r2SCAN0 run on Laves phase CsBi2 (Fd-3m) finished: cell volume V (Z = 8) = 925.0 Å³
r²SCAN run on Cu2MnFeS4 (P-421m) finished: cell volume V (Z = 2) = 297.0 Å³